Simulation summary

Compound  Symmetry  Theory  Result
orthorhombic Hf8TeSeS2  Imm2  DFT-PBEsol  unit-cell volume 483.9 Å³; number of formula units Z 2; volume per atom 20.16 Å³
Ca2ScPd4Ge3  P-4m2  DFT-HSE06  unit-cell volume (Z = 1) 194.6 Å³